Simulation summary

formula; space group; case; functional; a-axis lattice thermal conductivity [W m⁻¹ K⁻¹]; lattice thermal conductivity κl in the b direction [W m⁻¹ K⁻¹]; κL,c [W m⁻¹ K⁻¹]
Na₂MnGe₂Se₆; I4/mcm, no. 140; at 300 K; r²SCAN+rVV10; 0.72; 0.72; 1.5
ReBr3; R-3m; at 300 K; r²SCAN+rVV10; 0.69; 0.69; 0.44